{"compound": "ScPt6Ag", "space_group": "P4/mmm", "method": "r²SCAN+SOC", "volume of the unit cell [Å³]": 125.5, "number of atoms in the cell": 8}
{"compound": "AuInSTe", "space_group": "R3m", "method": "PET-OMAD-S (machine-learned potential)", "volume of the unit cell (hexagonal axes, Z = 3) [Å³]": 329.9}
{"compound": "LuScCl6", "space_group": "R3, no. 146", "method": "PET-OMat-S+D3(BJ) (machine-learned potential)", "volume of the unit cell (hexagonal axes) [Å³]": 647.4, "number of formula units Z": 3}
{"compound": "BeMg2CdTe4", "space_group": "Cm, no. 8", "method": "PBEsol", "volume of the unit cell [Å³]": 486.3, "number of atoms in the cell": 16}